r²SCAN predicts that Zr5IrZn4 (P4/mmm) has a formation energy of -0.4 eV/atom. SevenNet-l3i5 (machine-learned potential) predicts that tetragonal Al3 In1 Ti6 Zn2 (No. 107) has a formation energy of -0.4 eV/atom. PET-OMat-S (machine-learned potential) gives VPt2Ge (I4/mmm) (remark: not the ground state) a formation energy of -0.3 eV/atom. r²SCAN gives tetragonal ordered Hg₀.₇₅Zn₀.₂₅Se (No. 121) a formation energy of -0.4 eV/atom. HSE06 predicts that Zn3Cd2S2Te3 (Cm) has a formation energy of -0.7 eV/atom. r²SCAN predicts that trigonal Mo8 N12 Ni3 (No. 162) has a formation energy of -0.5 eV/atom. r²SCAN predicts that monoclinic Hg1 S2 Tl2 (No. 12) has a formation energy of -0.3 eV/atom. r²SCAN predicts that orthorhombic Ca1 Cu1 La1 S3 (No. 62) has a formation energy of -1.9 eV/atom.